First-principles data

Crystal; Space group; Case; Method; Remark; Result
YMnSe₃; Pnma; -; r2SCAN; -; "resistivity times mean free path along worst axis 99.6 ×10⁻¹⁶ Ω m²; spin polarisation of current 100 %"
dinickel orthosilicate (Ni₂SiO₄); Fd3̄m; -; Hartree-Fock; -; lowest optical phonon at the zone centre (negative if imaginary) 163.4 cm⁻¹
Rb2GeTe3O12; R-3m; -; DD-RSH-CAM with spin-orbit coupling; -; calculated band gap 4.44 eV
Y₂TeS₂; Immm; T = 300 K; r2SCAN+rVV10; -; "lattice thermal conductivity 4.8 W/(m K); isotopically pure lattice thermal conductivity 4.8 W/(m K); lattice thermal conductivity in 100 nm grains 3.3 W/(m K); lattice thermal diffusivity 3.7 mm²/s; isochoric heat capacity 1.30 MJ/(m³ K); heat capacity weighted anharmonic linewidth percent of frequency 5.7"
KTiF₂Cl₂; P4/mmm; Na at the K position, 1 out of 4; PBEsol+DMFT; -; "largest lasting moment of a d shell in the paramagnet 0.978 μB; largest instantaneous moment of a d shell 1.260 μB"
Mg₂Rh₂Ge; Immm; -; r2SCAN; -; "absorption of a small sphere in water (400 to 700 nm) 22 μm²/μm³; absorption of a small sphere in water (700 to 1350 nm) 7.9 μm²/μm³"
LiSc₃O₃N; Pm3̄m; wavelength: 633, thickness: 10; PBEsol; -; "redness a* 40; yellowness b* 32; chroma C* 52; share of sunlight that a flat surface absorbs 50 %; transmittance of daylight through a film 10 nm thick 91 %; width of the hyperbolic range of photon energy 0.00 eV"
MgHfPt₂; Fm3̄m; -; r2SCAN; -; "interband ε2 (3 eV) 7.0; interband ε2 (5 eV) 9.2"
CaWO₄(001) (I4₁/a) deposited on WO₃(001) (P4/nmm); -; -; r2SCAN+rVV10; -; "work of separation 0.690 J/m²; shortest distance across 2.23 Å; interface dipole -0.681 eV"
MgPdIn; I4mm; -; r2SCAN; -; states at the Fermi level 0.27 per eV per atom
rhombohedral trinickel carbide; -; -; rSCAN; -; calculated band gap 0.00 eV
Rb2Y2BiO6; C2/m; -; r2SCAN shifted to the HSE06 gap; -; "refractive index at long wavelengths 1.95; electronic permittivity 3.81; refractive index at 589 nm 2.08; birefringence at long wavelengths 0.191; birefringence at 589 nm 0.264; onset of direct absorption at 1 per μm 2.62 eV"
ordered Cu₂In₀.₅Ga₀.₅; C2/m; -; r2SCAN; -; "interband ε2 (0.5 eV) 62; interband ε2 (0.75 eV) 46; interband ε2 (1 eV) 26; interband ε2 (1.25 eV) 13; interband ε2 (1.5 eV) 10; interband ε2 (2 eV) 18"
zinc selenate (ZnSeO₄); Cmcm; -; r2SCAN; -; "bulk over shear modulus 1.85; longitudinal sound speed 5.05 km/s; transverse sound speed 2.83 km/s; mean sound speed 3.15 km/s; Debye temperature 408 K; minimum lattice thermal conductivity 1.1 W/(m K)"
ScGeIO6; P312; on the lattice of ScPbIO6; r2SCAN; without LO-TO splitting; highest zone-center phonon 640 cm-1
MoNi5; P-62m; W substituting for Mo, 1 in 6; PBEsol; -; substitution energy -0.12 eV